Simulation summary

Compound	Space group	Method	Result
tetragonal W3Si4	I4/mmm	WC	volume of the unit cell (14 atoms) 193.3 Å³; volume per atom 13.81 Å³
tetragonal Cd2GeS4	I-4	r2SCAN+rVV10	volume of the unit cell (14 atoms) 326.3 Å³
trigonal AlBNSb	P3m1	DFT (PBEsol)	volume of the unit cell 57.85 Å³; number of formula units Z 1
trigonal CdHgS2	P3m1	PET-OMat-S+D3(BJ) (machine-learned potential)	volume of the unit cell (4 atoms) 102.4 Å³